{"compound": "Zr3CSe3", "space_group": "P2_1/m", "method": "DFT-r2SCAN", "maximum ρλ over the transport axes [×10⁻¹⁶ Ω m²]": 413}
{"compound": "AuPt2LaSi", "space_group": "P4/nmm", "method": "DFT-r2SCAN", "volume-normalised absorption cross-section of a small spherical particle in water over 400–700 nm [μm²/μm³]": 18, "volume-normalised absorption cross-section of a small spherical particle in water over 700–1350 nm [μm²/μm³]": 7.5}
{"compound": "C16H20Cl2FeMnN6O2", "space_group": "P-1", "method": "r²SCAN+rVV10", "Vzz(Mn) [×10²¹ V/m²]": -2.11, "asymmetry parameter η of the Mn EFG tensor": 0.28, "Mn quadrupolar coupling constant CQ (absolute value) [MHz]": 16.8, "max. NQR freq. (Mn) [MHz]": 4.97, "Vzz(Fe) [×10²¹ V/m²]": 12.5, "asymmetry parameter η of the Fe EFG tensor": 0.05}
{"compound": "C22H16Cl2CuN8O8", "space_group": "P-1", "method": "r²SCAN+rVV10", "minimum carbon–hydrogen bond distance d_min [Å]": 1.08, "minimum carbon–nitrogen bond distance d_min [Å]": 1.33, "minimum oxygen–chlorine bond distance d_min [Å]": 1.44, "minimum copper–nitrogen bond distance d_min [Å]": 1.98}
{"compound": "VNpSr2O6", "space_group": "P2_1/c", "method": "DFT-r2SCAN", "B/G": 2.31, "longitudinal sound velocity [km s⁻¹]": 5.88, "S-wave velocity VS [km s⁻¹]": 3.08, "average acoustic velocity [km s⁻¹]": 3.45, "Debye temperature [K]": 430, "κph,min [W/mK]": 1.2}
{"compound": "PtPd5", "space_group": "P4/mmm", "method": "DFT-r2SCAN", "lowest Γ-point phonon frequency excluding acoustic modes (imaginary reported as negative) [cm⁻¹]": 61.78}
{"compound": "Ba(OH)2·H2O", "space_group": "Pmc2_1", "method": "r²SCAN+rVV10", "Ba 5p orbital occupancy per atom": 5.9, "VBM-referenced center of mass of the occupied Ba 5p partial DOS [eV]": -9.85, "O 2p orbital occupancy per atom": 5.2, "VBM-referenced center of mass of the occupied O 2p partial DOS [eV]": -2.13, "H 1s orbital occupancy per atom": 0.3, "VBM-referenced center of mass of the occupied H 1s partial DOS [eV]": -5.50}
{"compound": "SnMgSr2", "space_group": "Fm-3m", "method": "DFT-r2SCAN", "remark": "metallic, and in good metals electrons carry most of the heat", "B/G": 1.42, "longitudinal sound velocity [km s⁻¹]": 3.74, "S-wave velocity VS [km s⁻¹]": 2.25, "average acoustic velocity [km s⁻¹]": 2.49, "Debye temperature [K]": 230, "κph,min [W/mK]": 0.44}
{"compound": "SrPd(SeO3)2", "space_group": "C2/c", "system": "at 600 K", "method": "DFT-r2SCAN", "median phonon mean free path for heat conduction [nm]": 5.7, "median vg (heat carriers) [km s⁻¹]": 2.0, "median lifetime of heat-carrying phonons [ps]": 2.7}
{"compound": "MgGaAlTe3Se", "space_group": "P1", "system": "electrons", "method": "r²SCAN + SOC", "maximum S²σ/τ at 300 K [×10¹⁰ W/(m K² s)]": 4.5, "maximum S²σ/τ at 600 K [×10¹⁰ W/(m K² s)]": 15, "maximum S²σ/τ at 900 K [×10¹⁰ W/(m K² s)]": 26}
{"compound": "SrCuInTe3", "space_group": "P21/m", "method": "r²SCAN+rVV10", "rigidity modulus [GPa]": 21.3, "elastic modulus [GPa]": 54.3, "transverse contraction ratio": 0.27, "density ρ [g/cm³]": 6.04, "K [GPa]": 39.2, "Ranganathan–Ostoja-Starzewski anisotropy index": 0.44}
{"compound": "PaCs2Br5Cl", "space_group": "I4mm", "method": "r²SCAN+rVV10", "VBM-referenced center of mass of the occupied Br 4p partial DOS [eV]": -3.49, "Cl 3p orbital occupancy per atom": 5.4, "VBM-referenced center of mass of the occupied Cl 3p partial DOS [eV]": -4.14}
{"compound": "MoCo7", "space_group": "P-6m2", "method": "DFT-PBEsol", "ΔEf [eV/atom]": 0.02}
{"compound": "ordered TiPtSn0.5Si0.5", "space_group": "Pm", "system": "electron self-trapping", "method": "DFT-r2SCAN", "remark": "no self-trapped carrier was found", "stabilisation energy of the self-trapped state [eV]": 0.00}
{"compound": "Heusler AlZrCu2", "space_group": "Fm-3m", "method": "DFT-r2SCAN", "density ρ [g/cm³]": 6.82, "E_compound − E_competing phases [meV per atom]": 7, "cohesive energy of the solid [eV/atom]": 4.66, "density of states at the Fermi level [per eV per atom]": 0.30}
{"compound": "V3Ru", "space_group": "Pm-3n", "system": "on the lattice of V3Co", "method": "WC", "remark": "doubtful: the average over energy may be far from the value at the Fermi level itself, and can even change the other way", "density of electronic states g(E) within roughly 0.2 eV on either side of the Fermi level [states/eV per atom]": 0.779}